Calculated properties

Calculations on TaAlGe (C2/c) with DFT-r2SCAN yield a mean Bader basin volume (Ta) of 18.0 Å³, a mean Bader basin volume (Al) of 12.5 Å³ and a mean Bader basin volume (Ge) of 18.0 Å³.
Calculations on BaEuAg2 (Pmn21) with DFT-r2SCAN yield a resistivity times mean free path along worst axis of 32.0 ×10⁻¹⁶ Ω m² and a spin polarisation of current of -12 %.
Calculations on YCuMnGe2 (I-4m2) (+0.75% strain applied along the [110] axis) with MACE-MPA-0 (machine-learned potential) yield a volume of 17.6 Å³/atom.
Calculations on Cmcm Y3Ge4(001) on Pnma Sb2S3(100) with r2SCAN+rVV10 (remark: this method failed a lab check: work of separation) yield a work of separation of 1.10 J/m².
With DFT-r2SCAN, we obtain for PbYbF7 (P21) a net magnetic moment of 0.11 μB/atom.
With DFT-r2SCAN, we obtain for Li2CdGeS4 (Pmn21) a bulk modulus of 42 GPa.
With DFT-HSE06, we obtain for Rb2Mg(SeO4)2·6H2O (P21/c) a computed least direct gap of 6.24 eV and a computed band gap with spin-orbit coupling of 6.24 eV.
With DFT (LDA), we obtain for a neutral K interstitial in KMnF4 (P21/c) (24-atom cell, from the pure elements) (remark: doubtful: it includes the strain energy of another functional's geometry) a formation energy of -1.17 eV.